Calculated properties

1. stannite Cu2CdSnTe4(001)/cubic BaSnO3(100) junction: r2SCAN+rVV10 work of separation per unit area 0.638 J m⁻², minimum interfacial distance 1.97 Å, interface dipole Δ 0.519 eV
2. CuMnAu2O6 (space group C2/c): r2SCAN+U shifted to the HSE06 gap computed excess of the optical onset over the energy gap 0.10 eV, threshold energy for direct absorption of 10 per micrometer 1.18 eV, coefficient of direct absorption for 589 nm light 21 per μm, ideal solar cell efficiency for a 0.5 μm thick absorber with direct absorption only 29.3 %
3. Mg1 O12 Rb4 U3 (space group Im-3m, #229): r2SCAN with spin–orbit coupling energy separation of the spin-split valence bands 0.00 meV, α (VB spin splitting) 0.00 eV Å, SOC-induced conduction-band spin splitting 0.00 meV, spin-splitting strength α in the conduction band 0.00 eV Å
4. Ga1 Sn1 Y2 (space group Amm2, #38): DFT-r2SCAN average Bader volume of Y 18.2 Å3, average Bader volume of Ga 30.4 Å3, average Bader volume of Sn 36.1 Å3
5. Ag3 O4 P1 (space group C2/c, #15), valence-band holes: r2SCAN with spin–orbit coupling (remark: The undoped crystal's own electrons and holes change the coefficient by 10 μV/K or more up to 10¹⁸ per cm³ at 600 K and up to 10¹⁹ at 900 K, and the second set's often at heavier doping and lower temperature too. Those values, of which some even have their sign reversed, hang on the gap, and on giving electrons and holes the same relaxation time. r2SCAN usually makes a gap too narrow. HSE06 gives these bands a gap of 1.76 eV) Seebeck coefficient at 600 K and a carrier concentration of 1e+18 cm⁻³ 673 μV/K, Seebeck coefficient at 600 K and a carrier concentration of 1e+19 cm⁻³ 510 μV/K, Seebeck coefficient at 600 K and a carrier concentration of 1e+20 cm⁻³ 314 μV/K, Seebeck coefficient at 600 K and a carrier concentration of 1e+21 cm⁻³ 127 μV/K
6. Ag3 F2 O2 (space group C2/m, #12): DFT-r2SCAN d ln μ/d ln V of the magnetic moment μ 0.51, B 49.6 GPa
7. Al2 Ir1 La1 (space group R-3m, #166): DFT-r2SCAN V/N 21.5 Å3/atom
8. Au1 Mn3 Pd12 (space group P4/mmm, #123): DFT-r2SCAN magnetic moment per atom 0.00 μB per atom